DFT results

crystal, symmetry, case, method, remark, result
La2Ag3Al, Fmmm, -, DFT-r2SCAN, -, energy of formation -0.32 eV/atom
B2 TiIr, -, at a pressure of 8 GPa, v2-sregTM, doubtful, mean Fermi velocity 2.937 10⁵ m/s
delafossite CuGaO2, R-3m, interstitial Ga, r2SCAN with HSE06 band edges, further charges may be stable, transition level below conduction band (+3/+2) 2.32 eV; transition level above valence band (+2/+1) 0.79 eV; transition level below conduction band (+2/+1) 1.66 eV
TaNi4B2, Cmmm, -, DFT-r2SCAN, -, colour CIELAB (L*) 83; colour CIELAB (a*) -1; colour CIELAB (b*) 6; colour CIELAB (C*) 6
C12H12AgK5N2O22S4, P-1, -, r2SCAN+rVV10, -, mean Bader basin volume (K) 18.6 Å³; mean Bader basin volume (Ag) 19.8 Å³; mean Bader basin volume (C) 9.6 Å³; mean Bader basin volume (O) 16.5 Å³; mean Bader basin volume (N) 7.4 Å³; mean Bader basin volume (H) 3.1 Å³
Mg2HgCdSe4, I-42m, Hg vacancy, r2SCAN+rVV10 with HSE06 band edges, -, zero phonon line (electron capture at charge -1) 0.77 eV; relaxation energy (electron capture at charge -1) 0.48 eV; mean phonon energy (electron capture at charge -1) 23 meV; lower bound on the Huang Rhys factor (electron capture at charge -1) 20.9; classical barrier to nonradiative capture (electron capture at charge -1) 0.04 eV
IrPd2Al4, Cmmm, -, DFT-r2SCAN, -, resistivity times mean free path along worst axis 18.4 ×10⁻¹⁶ Ω m²
ZnCrSnF6, Cc, -, r2SCAN+U, -, energy above hull 106 meV/atom; density 4.19 g/cm³; formation energy with spin-orbit coupling -2.514 eV/atom
SnC9Si2, P-4m2, under uniaxial strain of +1.2% in the [110] direction, DFT-r2SCAN, -, theoretical band gap 0.00 eV
RbCaUI6, P-31c, -, r2SCAN+U, -, "sizes of spin moments (with spin-orbit coupling, U) 2.76 μB; net spin moment (with spin-orbit coupling) 2.90 μB per formula unit"
K3VO4, Imm2, -, PET-OMat-S (machine-learned potential), -, lowest optical phonon at the zone centre (negative if imaginary) -133.0 cm⁻¹
Cs2Eu2AsSb, P4mm, -, PBEsol+D3(BJ)+U+SOC, -, net moment 2.32 μB/atom